Simulation summary

crystal, space group, functional, result
NiAs-type CrSb, -, DFT-r2SCAN, mean interband ε2 from 800 to 2500 nm 21
Nb5Rh, Cmmm, DFT-r2SCAN, shear modulus 61.5 GPa; Young's modulus 167 GPa; Poisson ratio 0.36; density 9.14 g/cm³; hydrostatic bulk modulus 196 GPa; universal anisotropy index 0.45